Simulation summary

r2SCAN+rVV10 run on BaSrOSe (Pca21) finished: energy above hull = 152 meV/atom, cohesive energy = 5.00 eV/atom, density = 4.46 g/cm³
r2SCAN+U+rVV10 run on Cr3TeI6Br (P3m1) finished: energy above hull = 16 meV/atom, density = 5.37 g/cm³, formation energy with spin-orbit coupling = -0.561 eV/atom